DFT results

r2SCAN+rVV10 run on RuAl(100) deposited on AgInO2(01-12) (remark: this method failed a lab check: work of separation) finished: work of separation = 2.36 J/m²
r2SCAN meta-GGA run on CsKTeBr4I2 (I-4m2, no. 119) finished: density = 4.070 g/cm³, mean distance to the nearest neighbour = 3.048 Å, lattice constant a = 7.930 Å, lattice constant c = 11.33 Å, mean distance from Cs to its 12 nearest neighbours = 3.980 Å, mean distance from K to its 12 nearest neighbours = 3.980 Å